Calculated properties

## Li-In-Cu compound LiInCu₄ (F4̄3m)
HSE06 results
cell volume: 346.4 Å³
number of atoms in the cell: 24

## calcium thallium arsenide Ca₃TlAs (Cmcm)
r2SCAN results
conventional cell volume (20 atoms): 568.0 Å³

## rubidium nitride RbN (C2/m)
r2SCAN results
cell volume V (Z = 16): 1195 Å³
volume per atom: 37.34 Å³

## Ru2CuSn (P63/mmc)
r2SCAN results
conventional cell volume: 127.8 Å³
number of formula units Z: 2

## strontium titanium tin oxide Sr₂TiSnO₆ (I4/m)
PBEsol results
conventional cell volume: 250.4 Å³
number of formula units Z: 2
volume per atom: 12.52 Å³

## Sc-Pt-Cu-Zn compound ScPtCuZn (F4̄3m)
vdW-DF3-opt1 results
unit-cell volume: 240.6 Å³
number of formula units Z: 4

## Ni-Pt compound Ni₃Pt (Imm2)
PBEsol results
volume of the unit cell: 94.09 Å³
number of atoms in the cell: 8

## kesterite-type SnHgCu₂S₄
PBE results
unit cell volume (Z = 2): 351.8 Å³

## Ti-Pd-In compound Ti₆PdIn (Pm3̄)
r²SCAN+SOC results
cell volume: 135.2 Å³
number of formula units Z: 1

## MoSi2-type Zr2Pd (I4/mmm)
EAM (force field) results
unit-cell volume: 126.0 Å³
number of atoms in the cell: 6
volume per atom: 21.00 Å³

## barium hafnium zirconium sulfide Ba₄HfZr₃S₁₂ (P1̄)
PBEsol results
unit cell volume: 483.2 Å³
number of atoms in the cell: 20

## TaCu3 (Pm-3m)
HSE06 results
cell volume: 55.39 Å³
number of formula units Z: 1
volume per atom: 13.85 Å³

## Re₃Se₄Te₂ (P3̄m1)
rVV10 results
unit cell volume (Z = 1): 209.6 Å³
volume per atom: 23.29 Å³

## CuPb₄Se₂Te₃ (I4mm)
r²SCAN+rVV10 results
unit-cell volume (Z = 2): 586.9 Å³
volume per atom: 29.34 Å³

## niobium arsenide NbAs (Fm3̄m)
LDA results
remark: doubtful: the pseudopotential, basis or grid may have caused an error
cell volume V: 140.8 Å³
number of formula units Z: 4

## Heusler FeRu₂Si
r2SCAN results
cell volume V (Z = 4): 202.6 Å³
volume per atom: 12.66 Å³

## Hf2NbVO8 (Cmm2)
PET-OMat-S (machine-learned potential) results
unit cell volume (Z = 2): 292.7 Å³

## ScSbS3 (C2/m)
LDA results
volume of the unit cell: 404.0 Å³
number of formula units Z: 4

## ZrSi₇C₈ (P3m1)
PBE results
cell volume: 179.5 Å³
number of formula units Z: 1

## Ca-Ir-Zn-In compound Ca₂Ir₂Zn₃In (Cm)
r2SCAN results
unit-cell volume (16 atoms): 317.6 Å³

## Y4Ge2C (Cmce)
r2SCAN results
cell volume: 668.9 Å³
number of formula units Z: 4

## beryllium iron silicide BeFeSi (I4mm)
SevenNet-0 (machine-learned potential) results
unit cell volume: 59.18 Å³
number of formula units Z: 2
volume per atom: 9.864 Å³

## Ca2Au3Ag (Fmmm)
PBEsol results
unit cell volume (48 atoms): 1054 Å³

## NaNO3 (R32)
HSE06 results
unit cell volume (hexagonal axes): 195.9 Å³
number of formula units Z: 3